compound  symmetry  functional  result
C8H5NO5  P21/c  r²SCAN+rVV10  electron m* at 4° relative to the a axis 14 mₑ; effective mass of electrons along the crystallographic b axis 22 mₑ
C18H22N4O6  #2  r²SCAN+rVV10  electron effective mass me* (6° off the b-axis) 1.1 mₑ; effective mass of conduction electrons along a direction inclined 6° to the reciprocal lattice vector a* 7.5 mₑ
Cs2PaBr5F  #107  r²SCAN+rVV10  effective mass of conduction electrons within the a–b plane 6.2 mₑ
SrMg2MnH8  #164  r2SCAN  effective mass of conduction electrons within the a–b plane 2.6 mₑ; electron m* (∥ c) 36 mₑ
CaNiAs2O7  P21/c  r²SCAN+U  electron effective mass at 3° from [101] 0.55 mₑ; electron effective mass at 18° from [10−1] 0.66 mₑ; effective mass of electrons along the crystallographic b axis 0.68 mₑ
Ba3Bi2PuO9  P-3m1  r2SCAN  effective mass of conduction electrons within the a–b plane 27 mₑ; electron m* (∥ c) 11 mₑ
LuBiO4  #15  r2SCAN  me* (4° from [001]) 0.27 mₑ; effective mass of electrons along the crystallographic b axis 0.33 mₑ; effective mass of conduction electrons along a direction inclined 4° to the reciprocal lattice vector a* 0.37 mₑ
C14H15N3O5S2  #1  r²SCAN+rVV10  electron m* at 3° relative to the a axis 4.1 mₑ; electron effective mass me* (7° off the b-axis) 24 mₑ
RbSrZnBr5  #15  r²SCAN+rVV10  effective mass of electrons along the crystallographic b axis 0.39 mₑ; effective mass of conduction electrons along a direction inclined 13° to the reciprocal lattice vector a* 0.40 mₑ; me* (13° from [001]) 0.45 mₑ
Cs3Mn2Br2Cl5  #139  r²SCAN+U+rVV10  effective mass of conduction electrons within the a–b plane 0.59 mₑ; electron m* (∥ c) 2.4 mₑ
Rb2OsCl4F2  #139  r²SCAN+rVV10  effective mass of conduction electrons within the a–b plane 30 mₑ
TlZnInBr4  P21/m  r²SCAN+rVV10  effective mass of electrons along the crystallographic b axis 0.45 mₑ; me* (15° from [001]) 0.46 mₑ; effective mass of conduction electrons along a direction inclined 15° to the reciprocal lattice vector a* 0.81 mₑ